monoclinic Br4 K1 O1 V1 (space group C2, no. 5) was studied in r2SCAN+rVV10, where its unit-cell volume (14 atoms) equals 361.9 Å³ and its volume per atom equals 25.85 Å³.
trigonal C1 Ge8 Si3 (space group P3m1, no. 156) was studied in PBEsol, where its unit-cell volume (Z = 1) equals 241.0 Å³.
Within PBEsol, trigonal C2 Hf1 Si1 (space group P3m1, no. 156) is found to have a unit-cell volume of 156.2 Å³ and a number of formula units Z of 3.
cubic Al1 Au1 Zn1 (space group F$\bar{4}$3m, no. 216) was studied in MACE-MPA-0 (machine-learned potential), where its unit-cell volume (Z = 4) equals 224.5 Å³.
monoclinic Cu2 Ga2 La3 (space group C2/m, no. 12) was studied in r²SCAN, where its unit-cell volume equals 349.0 Å³ and its number of formula units Z equals 2.
Within rVV10, trigonal Hf1 Se6 Ta1 Ti1 (space group P3m1, no. 156) is found to have a unit-cell volume of 212.9 Å³, a number of formula units Z of 1 and a volume per atom of 23.65 Å³.
Within MACE-MPA-0 (machine-learned potential), U3Pd2PtIn3 (space group P-6) is found to have a unit-cell volume (9 atoms) of 197.5 Å³ and a volume per atom of 21.94 Å³.
Within r²SCAN, monoclinic Mn2 S4 Ti1 (space group Cm, no. 8) is found to have a unit-cell volume of 255.8 Å³ and a number of atoms in the cell of 14.
Within r²SCAN, monoclinic Gd1 In2 O4 (space group P2$_{1}$/m, no. 11) is found to have a unit-cell volume of 1049 Å³, a number of formula units Z of 10 and a volume per atom of 14.98 Å³.
Mg3ZnS4 (space group P-43m) was studied in MACE-MPA-0 (machine-learned potential), where its unit-cell volume equals 179.5 Å³ and its number of atoms in the cell equals 8.
Hf5ZrS2Se10 (space group P1) was studied in rev-vdW-DF2, where its unit-cell volume equals 440.4 Å³ and its number of formula units Z equals 1.
monoclinic Cl1 F7 Ge2 Sn1 (space group Cm, no. 8) was studied in vdW-DF-cx, where its unit-cell volume equals 374.9 Å³ and its number of atoms in the cell equals 22.
Within r2SCAN+D4, orthorhombic Hg1 I3 (space group Pmmn, no. 59) is found to have a unit-cell volume (8 atoms) of 345.0 Å³.
Within vdW-DF2, rhombohedral P4 S1 Sc4 Zn1 (space group R3m, no. 160) is found to have a unit-cell volume (hexagonal axes, Z = 3) of 786.4 Å³.
Within r2SCAN+SOC, Ti2S (space group P63/mmc) is found to have a unit-cell volume (Z = 2) of 96.34 Å³ and a volume per atom of 16.06 Å³.
Within r²SCAN, orthorhombic Si8 Ta1 W3 (space group Pmmm, no. 47) is found to have a unit-cell volume (Z = 1) of 164.0 Å³.
Nb (space group Fddd) was studied in GAM, where its unit-cell volume equals 148.4 Å³ and its number of atoms in the cell equals 8.
MgFe3O2(PO4)2 (space group P21/c) was studied in r2SCAN+U, where its unit-cell volume (Z = 2) equals 353.9 Å³.
Within r²SCAN, monoclinic Ta1 W2 (space group C2/m, no. 12) is found to have a unit-cell volume (12 atoms) of 197.8 Å³ and a volume per atom of 16.48 Å³.
tetragonal O2 Ti1 (space group P4$_{2}$/nmc, no. 137) was studied in PBE, where its unit-cell volume equals 61.21 Å³ and its number of atoms in the cell equals 6.
Within Stillinger-Weber (force field), trigonal Cd1 S1 Se1 Zn1 (space group P3m1, no. 156) is found to have a unit-cell volume of 94.40 Å³, a number of formula units Z of 1 and a volume per atom of 23.60 Å³.
Within r²SCAN, Th2MnN3 (space group C2/m) is found to have a unit-cell volume (12 atoms) of 173.8 Å³.
orthorhombic Rh1 Zn2 (space group Cmcm, no. 63) was studied in r²SCAN, where its unit-cell volume (12 atoms) equals 161.3 Å³.
Within HSE06, tetragonal F1 Lu1 S1 (space group P4/nmm, no. 129) is found to have a unit-cell volume of 92.72 Å³ and a number of atoms in the cell of 6.